Calculated properties

- 9R-BaRuO3, double counting: fixed, bands: r2scan, kelvin: 600: r2SCAN+DMFT at 600 K with a fixed double counting (remark: with mostly assumed scattering) κ_e(600 K) from paramagnetic DMFT 3.3 W m-1 K-1